DFT results

- tetragonal ZrFe₄Zn₈ (space group I4/mmm): DFT (r2SCAN) ε″ (interband, 0.5 eV) 54, ε″ (interband, 0.75 eV) 44, ε″ (interband, 1 eV) 36, ε″ (interband, 1.25 eV) 30, ε″ (interband, 1.5 eV) 28, ε″ (interband, 2 eV) 20
- orthorhombic La₂Cu₃Si₃ (space group Amm2): DFT (r2SCAN) ε″ (interband, 0.5 eV) 28, ε″ (interband, 0.75 eV) 31, ε″ (interband, 1 eV) 30, ε″ (interband, 1.25 eV) 24, ε″ (interband, 1.5 eV) 18, ε″ (interband, 2 eV) 15
- orthorhombic NbNi₂B₄ (space group Immm): DFT (r2SCAN) ε″ (interband, 3 eV) 14, ε″ (interband, 5 eV) 11
- BaZn4Sn12 (space group Im-3): DFT (r2SCAN) ε″ (interband, 3 eV) 14, ε″ (interband, 5 eV) 4.2
- monoclinic Ag₈ZnGa₂ (space group C2/m): DFT (r2SCAN) ε″ (interband, 0.5 eV) 99, ε″ (interband, 0.75 eV) 55, ε″ (interband, 1 eV) 34, ε″ (interband, 1.25 eV) 23, ε″ (interband, 1.5 eV) 17, ε″ (interband, 2 eV) 12
- orthorhombic V₂Co₃B₂ (space group Cmmm): DFT (r2SCAN) ε″ (interband, 0.5 eV) 85, ε″ (interband, 0.75 eV) 52, ε″ (interband, 1 eV) 39, ε″ (interband, 1.25 eV) 31, ε″ (interband, 1.5 eV) 32, ε″ (interband, 2 eV) 29
- cubic MgNbCoIr (space group F4̄3m): DFT (r2SCAN) ε″ (interband, 3 eV) 28, ε″ (interband, 5 eV) 11
- Y3Ru2Ag (space group P4/mmm): DFT (r2SCAN) ε″ (interband, 0.5 eV) 93, ε″ (interband, 0.75 eV) 48, ε″ (interband, 1 eV) 27, ε″ (interband, 1.25 eV) 23, ε″ (interband, 1.5 eV) 17, ε″ (interband, 2 eV) 13
- trigonal CsNb₆S₈ (space group P3̄): DFT (r2SCAN) ε″ (interband, 0.5 eV) 1.6, ε″ (interband, 0.75 eV) 1.4, ε″ (interband, 1 eV) 1.2, ε″ (interband, 1.25 eV) 8.2, ε″ (interband, 1.5 eV) 17, ε″ (interband, 2 eV) 10
- ZrI3 (space group P63/mcm): r2SCAN+rVV10 ε″ (interband, 0.5 eV) 1.6, ε″ (interband, 0.75 eV) 0.80, ε″ (interband, 1 eV) 0.37, ε″ (interband, 1.25 eV) 0.21, ε″ (interband, 1.5 eV) 0.14, ε″ (interband, 2 eV) 0.18
- hexagonal SrPd₂Al₉ (space group P6/mmm): DFT (r2SCAN) ε″ (interband, 3 eV) 17, ε″ (interband, 5 eV) 3.9
- monoclinic Cu₂ScSe₃ (space group C2/m): DFT (r2SCAN) ε″ (interband, 3 eV) 6.6, ε″ (interband, 5 eV) 5.2
- La8SiTe4S3 (space group R-3m): r2SCAN+rVV10 ε″ (interband, 3 eV) 6.3, ε″ (interband, 5 eV) 8.1
- cubic ordered CoGa₀.₅Al₀.₅ (space group Fm3̄m): DFT (r2SCAN) ε″ (interband, 0.5 eV) 22, ε″ (interband, 0.75 eV) 20, ε″ (interband, 1 eV) 22, ε″ (interband, 1.25 eV) 22, ε″ (interband, 1.5 eV) 20, ε″ (interband, 2 eV) 21
- orthorhombic ZrVP (space group Pnma): DFT (r2SCAN) ε″ (interband, 3 eV) 17, ε″ (interband, 5 eV) 11
- tetragonal La₂MgAg (space group P4/mmm): DFT (r2SCAN) ε″ (interband, 0.5 eV) 66, ε″ (interband, 0.75 eV) 43, ε″ (interband, 1 eV) 24, ε″ (interband, 1.25 eV) 23, ε″ (interband, 1.5 eV) 22, ε″ (interband, 2 eV) 14
- monoclinic Hf₂NiP (space group P2₁/m): DFT (r2SCAN) ε″ (interband, 0.5 eV) 57, ε″ (interband, 0.75 eV) 50, ε″ (interband, 1 eV) 34, ε″ (interband, 1.25 eV) 22, ε″ (interband, 1.5 eV) 16, ε″ (interband, 2 eV) 14
- monoclinic La₁₁Ni₄Ge₆ (space group C2/m): DFT (r2SCAN) ε″ (interband, 0.5 eV) 39, ε″ (interband, 0.75 eV) 26, ε″ (interband, 1 eV) 27, ε″ (interband, 1.25 eV) 29, ε″ (interband, 1.5 eV) 24, ε″ (interband, 2 eV) 18
- cubic ZrCo₄Ni (space group F4̄3m): DFT (r2SCAN) ε″ (interband, 3 eV) 15, ε″ (interband, 5 eV) 9.1
- Y2Zn12Al5 (space group R-3m): DFT (r2SCAN) ε″ (interband, 0.5 eV) 94, ε″ (interband, 0.75 eV) 71, ε″ (interband, 1 eV) 58, ε″ (interband, 1.25 eV) 52, ε″ (interband, 1.5 eV) 48, ε″ (interband, 2 eV) 40
- tetragonal PuRh₂Si₂ (space group I4/mmm): DFT (r2SCAN) ε″ (interband, 3 eV) 12, ε″ (interband, 5 eV) 7.7
- orthorhombic BaPd₃In₂ (space group Cmcm): DFT (r2SCAN) ε″ (interband, 3 eV) 7.6, ε″ (interband, 5 eV) 4.0
- Ca4Ni (space group Pm-3m): DFT (r2SCAN) ε″ (interband, 0.5 eV) 40, ε″ (interband, 0.75 eV) 61, ε″ (interband, 1 eV) 34, ε″ (interband, 1.25 eV) 19, ε″ (interband, 1.5 eV) 13, ε″ (interband, 2 eV) 8.3
- tetragonal Ti₈Zn (space group I4/mmm): DFT (r2SCAN) ε″ (interband, 0.5 eV) 99, ε″ (interband, 0.75 eV) 58, ε″ (interband, 1 eV) 50, ε″ (interband, 1.25 eV) 35, ε″ (interband, 1.5 eV) 28, ε″ (interband, 2 eV) 22
- Co2PtTe6 (space group P-31m): r2SCAN+rVV10 ε″ (interband, 0.5 eV) 20, ε″ (interband, 0.75 eV) 21, ε″ (interband, 1 eV) 21, ε″ (interband, 1.25 eV) 27, ε″ (interband, 1.5 eV) 24, ε″ (interband, 2 eV) 20
- Sr2PtBiN (space group P4/mmm): r2SCAN+rVV10 ε″ (interband, 0.5 eV) 3.8, ε″ (interband, 0.75 eV) 5.2, ε″ (interband, 1 eV) 4.5, ε″ (interband, 1.25 eV) 5.3, ε″ (interband, 1.5 eV) 4.1, ε″ (interband, 2 eV) 4.9
- trigonal CuAg₈ (space group P3̄1m): DFT (r2SCAN) ε″ (interband, 0.5 eV) 6.6, ε″ (interband, 0.75 eV) 1.6, ε″ (interband, 1 eV) 0.59, ε″ (interband, 1.25 eV) 0.29, ε″ (interband, 1.5 eV) 0.17, ε″ (interband, 2 eV) 0.15
- TiV3 (space group Fm-3m): DFT (r2SCAN) ε″ (interband, 0.5 eV) 43, ε″ (interband, 0.75 eV) 27, ε″ (interband, 1 eV) 25, ε″ (interband, 1.25 eV) 32, ε″ (interband, 1.5 eV) 23, ε″ (interband, 2 eV) 19
- tetragonal Y₂Pt₃GeSi₄ (space group P4̄m2): DFT (r2SCAN) ε″ (interband, 3 eV) 16, ε″ (interband, 5 eV) 8.6
- monoclinic Ca₃Pd₇As₄ (space group C2/m): DFT (r2SCAN) ε″ (interband, 0.5 eV) 64, ε″ (interband, 0.75 eV) 40, ε″ (interband, 1 eV) 28, ε″ (interband, 1.25 eV) 20, ε″ (interband, 1.5 eV) 15, ε″ (interband, 2 eV) 14
- hexagonal ScTi₂B₆ (space group P6/mmm): DFT (r2SCAN) ε″ (interband, 3 eV) 15, ε″ (interband, 5 eV) 9.3
- rhombohedral ordered Hg₀.₂Cd₀.₈Po (space group R3m): r2SCAN+rVV10 ε″ (interband, 3 eV) 7.5, ε″ (interband, 5 eV) 6.8